Simulation summary

compound, symmetry, system, method, remark, result
Ti5VCrBi, "Amm2, no. 38", -, PBEsol+DMFT at 600 K with a fixed double counting, -, share of the density of states projected onto magnetic ions at the poorer gap edge in dynamical mean-field theory (0 if there is no gap or a wide band sets it) 0.00 %
amorphous hafnium scandium titanium oxide (Hf0.69Sc0.16Ti0.15O1.92), -, -, r2SCAN+rVV10, a learned potential made the glass; this method failed its lab check; its conductivities tend to be low, vibrational thermal conductivity at 600 K in the Allen–Feldman model 1.04 W/mK
AuCoS2, P63/mmc, -, LDA, doubtful: it includes the strain energy of another functional's geometry, formation enthalpy -0.49 eV/atom
Ca2LaPaS6, R3, -, r2SCAN+rVV10, -, E_hull 93 meV per atom; energy of cohesion 5.58 eV/atom; D_calc 3.99 g/cm^3; E_form (SOC) -2.194 eV/atom
C16H12F6N2O2Pd, "P-1, no. 2", -, r2SCAN+rVV10, -, E_hull 287 meV per atom; energy of cohesion 5.01 eV/atom; D_calc 2.03 g/cm^3
BaSrMgSbP, "Cmc21, no. 36", -, r2SCAN and r2SCAN+rVV10, -, maximum polar-mode LO frequency ω_LO 316 cm-1
Ba3Mg3Sb2AsH3, "R3, no. 146", -, PBEsol, -, lowest Γ-point phonon frequency excluding acoustic modes (imaginary reported as negative) 67.34 cm-1; average high-frequency dielectric constant 9.217; directionally averaged long-wavelength refractive index 3.036
BaPt2Ge2, "C2/c, no. 15", -, r²SCAN, -, average Bader volume of Ba 28.1 Å^3; average Bader volume of Pt 26.2 Å^3; average Bader volume of Ge 18.0 Å^3
CdI2, "P-3m1, no. 164", -, r2SCAN+rVV10, -, monolayer electron affinity χ 3.73 eV; geometric thickness of one layer (without vdW radii) 3.44 Å; single-layer strain on separation from the parent crystal 0.0 %; bulk interlayer spacing 6.90 Å; shortest interlayer contact 4.24 Å
Ta2V3Mn, "R-3m, no. 166", on the lattice of Zr2V3Mn, PBEsol, without LO-TO splitting, highest phonon wavenumber at q = 0 (without LO–TO splitting) 363 cm-1
Mg2Ga, P-62m, "(10-10) surface, 14.0 Å film", PET-OMat-S (machine-learned potential), -, surface energy 0.59 J/m^2
Bi2MgO5, "Pbca, no. 61", -, r²SCAN, -, "bandgap (r2SCAN, SOC not included) 0.97 eV"
Nb4AlB, "P4/mcc, no. 124", -, r²SCAN, -, B_0 189 GPa
Sc2AgAu, "P4/mmm, no. 123", -, r²SCAN, -, ε_2 at 0.5 eV excluding the intraband (Drude) term 70; ε_2 at 0.75 eV excluding the intraband (Drude) term 21; ε_2 at 1 eV excluding the intraband (Drude) term 9.3; ε_2 at 1.25 eV excluding the intraband (Drude) term 6.3; ε_2 at 1.5 eV excluding the intraband (Drude) term 7.2; ε_2 at 2 eV excluding the intraband (Drude) term 5.5
UNi4Al, "F-43m, no. 216", +3% biaxial strain in the (001) plane, LDA+SOC, -, mean atomic volume 13.0 Å³ per atom
CoAlGeO5, "P-1, no. 2", "(101) face, no spin", r²SCAN, -, surface energy 1.42 J/m^2